Simulation summary

Selenium substituting for oxygen in glassy Al2O3 was studied in HSE06 (remark: this method missed its lab check; a learned potential made the glass), where its σ[ε_vert(+2→+1) − E_VBM] over sites equals 0.63 eV, its σ[ε_vert(+1→0) − E_VBM] over sites equals 0.16 eV and its σ[ε_vert(0→+1) − E_VBM] over sites equals 0.24 eV.

Gold substituting for zirconium in glassy ZrO2 was studied in HSE06 (remark: this method missed its lab check; a learned potential made the glass; only 3 of 6 sites gave a value), where its σ[ε_vert(-1→0) − E_VBM] over sites equals 0.03 eV.

Within HSE06, interstitial Cl in amorphous InGaZnO4 (remark: this method missed its lab check; a learned potential made the glass; often inside a band) is found to have a σ[ε_vert(0→-1) − E_VBM] over sites of 0.36 eV.

Within HSE06, hydrogen substituting for oxygen in glassy La2Hf2O7 (remark: this method missed its lab check; a learned potential made the glass; only 2 of 6 sites gave a value) is found to have a σ[ε_vert(0→+1) − E_VBM] over sites of 0.09 eV and a σ[ε_vert(-1→0) − E_VBM] over sites of 0.96 eV.